{"formula": "gallium telluride (Ga₃Te₂)", "sg": "R-3m", "xc": "r²SCAN+rVV10", "unit cell volume (hexagonal axes, 60 atoms) [Å³]": 1715}
{"formula": "niobium vanadium selenide (NbVSe₄)", "sg": "Cmmm", "xc": "PBE", "remark": "not the ground state", "unit cell volume [Å³]": 270.7, "number of formula units Z": 2}
{"formula": "θ-alumina", "sg": "C2/m", "xc": "PET-OMAD-S+D3(BJ) (machine-learned potential)", "unit cell volume [Å³]": 185.6, "number of atoms in the cell": 20}
{"formula": "magnesium beryllium mercury telluride (Mg₂BeHgTe₄)", "sg": "P-42m", "xc": "PBEsol", "unit cell volume (Z = 1) [Å³]": 243.1, "volume per atom [Å³]": 30.38}
{"formula": "platinum gold selenide (PtAu₂Se₄)", "sg": "P2/m", "xc": "r²SCAN+D4", "unit cell volume [Å³]": 174.4, "number of formula units Z": 1, "volume per atom [Å³]": 24.92}
{"formula": "Y₂GeSiO₇", "sg": "Cm", "xc": "PBEsol", "unit cell volume (22 atoms) [Å³]": 296.3}
{"formula": "tin lead selenide (Sn₃PbSe₄)", "sg": "Pm-3m", "xc": "PET-OMat-S (machine-learned potential)", "unit cell volume (Z = 1) [Å³]": 227.3}
{"formula": "MgScAlO4", "sg": "R3m", "xc": "PBEsol", "unit cell volume (hexagonal axes) [Å³]": 226.0, "number of formula units Z": 3, "volume per atom [Å³]": 10.76}
{"formula": "Cd3SSe2", "sg": "Immm", "xc": "PBEsol", "unit cell volume [Å³]": 255.8, "number of atoms in the cell": 12}
{"formula": "MnGeTe₂", "sg": "Pmmm", "xc": "PET-OMat-S (machine-learned potential)", "unit cell volume (Z = 1) [Å³]": 103.8, "volume per atom [Å³]": 25.95}
{"formula": "Sc4CSeS", "sg": "Imma", "xc": "PBEsol", "unit cell volume (Z = 4) [Å³]": 531.0}
{"formula": "Ba3Sb2O8", "sg": "R-3m", "xc": "r²SCAN", "unit cell volume (hexagonal axes, 39 atoms) [Å³]": 684.5}
{"formula": "MgPH₂Br", "sg": "P222₁", "xc": "r²SCAN", "unit cell volume [Å³]": 226.3, "number of formula units Z": 2}
{"formula": "Ni2SiO6", "sg": "P-31m", "xc": "r²SCAN", "unit cell volume [Å³]": 73.08, "number of atoms in the cell": 9, "volume per atom [Å³]": 8.120}
{"formula": "Ga3NP2", "sg": "I-4m2", "xc": "PET-OMat-S (machine-learned potential)", "unit cell volume [Å³]": 209.7, "number of formula units Z": 2}
{"formula": "NbMoPt₆ intermetallic", "sg": "P4/mmm", "xc": "r²SCAN+rVV10", "unit cell volume [Å³]": 122.1, "number of formula units Z": 1}
{"formula": "BaCuGe", "sg": "P63/mmc", "xc": "PBEsol", "unit cell volume (6 atoms) [Å³]": 150.0}
{"formula": "Zn₂SSe", "sg": "R3m", "xc": "PBEsol", "unit cell volume (hexagonal axes, 12 atoms) [Å³]": 249.0, "volume per atom [Å³]": 20.75}
{"formula": "tantalum vanadium nitride (TaVN₂)", "sg": "Imm2", "xc": "MACE-MPA-0 (machine-learned potential)", "unit cell volume (Z = 4) [Å³]": 158.7}
{"formula": "strontium silver silicide (SrAgSi)", "sg": "P-6m2", "xc": "r²SCAN", "unit cell volume [Å³]": 75.33, "number of formula units Z": 1}
{"formula": "cobalt platinum ruthenium silicide (CoPt₂RuSi₄)", "sg": "Pm", "xc": "MACE-MPA-0 (machine-learned potential)", "unit cell volume [Å³]": 113.0, "number of atoms in the cell": 8, "volume per atom [Å³]": 14.12}
{"formula": "NaLaSeS", "sg": "C2/m", "xc": "PBEsol", "unit cell volume (Z = 4) [Å³]": 418.9, "volume per atom [Å³]": 26.18}
{"formula": "LaRhPtGeSi", "sg": "P4/nmm", "xc": "r²SCAN", "unit cell volume (Z = 4) [Å³]": 368.8, "volume per atom [Å³]": 18.44}
{"formula": "BiSb₅Se₄S₂Te₃", "sg": "P1", "xc": "PET-OMat-S+D3(BJ) (machine-learned potential)", "unit cell volume [Å³]": 419.4, "number of atoms in the cell": 15, "volume per atom [Å³]": 27.96}